Calculated properties

C-type yttrium oxide, Ge–N defect pair (Ge_Y–N_O) by r2SCAN => metastable charge-state transition level (3+/2+) referenced to the VBM 1.14 eV, metastable charge-state transition level (2+/+) referenced to the VBM 0.78 eV, metastable charge-state transition level (0/-) referenced to the VBM 3.76 eV, metastable charge-state transition level (-/2-) referenced to the VBM 3.00 eV
NiHf2S4 (space group Cm) by r2SCAN => binding energy per atom relative to free atoms (SOC included) 5.58 eV atom⁻¹
SrPtGe2Si (space group I4mm) by HSEsol => theoretical energy band gap 0.00 eV
Sr2In (space group I4/mmm) by r2SCAN => shear modulus μ 13.6 GPa, elastic modulus 33.4 GPa, lateral contraction ratio ν 0.22, mass per unit volume 3.92 g/cc, incompressibility K 20.1 GPa, universal anisotropy factor A_U 0.51